Computed values

r2SCAN+rVV10 gives Cs2CdH2Br6 (C2/m) a calculated electronic band gap of 3.21 eV.

MACE-MPA-0 (machine-learned potential) predicts that Hf₄NiGe (I422, no. 97) has a bulk modulus of 136 GPa.